α-uranium(VI) oxide in P3̄m1 was studied in LDA+U, where its unit-cell volume (Z = 1) equals 50.11 Å³.
Within HSEsol, Co₇Ga in I4/mmm (remark: doubtful) is found to have a unit-cell volume of 179.1 Å³ and a number of formula units Z of 2.
Bh-ordered CoPt was studied in EAM (force field), where its unit-cell volume (2 atoms) equals 25.38 Å³.
Within r2SCAN+rVV10, Fr₂SrCdAt₆ in I4/m is found to have a unit-cell volume of 983.6 Å³, a number of formula units Z of 2 and a volume per atom of 49.18 Å³.
Within DFT (PBE), WMoN₂ in Imm2 is found to have a unit-cell volume of 82.07 Å³, a number of formula units Z of 2 and a volume per atom of 10.26 Å³.
Within WC, Pb₂HgS₂Te in Cm is found to have a unit-cell volume (12 atoms) of 334.1 Å³.
molybdenum sulfide selenide in P3̄m1 was studied in r2SCAN+D3(BJ), where its unit-cell volume equals 229.4 Å³ and its number of atoms in the cell equals 12.
Cr₅MoSi₂ in P4̄m2 was studied in DFT (PBEsol), where its unit-cell volume (Z = 1) equals 93.84 Å³.